OFR2 run on Al2GaInN3Sb (Pm, no. 6) finished: volume per atom = 16.8 Å3/atom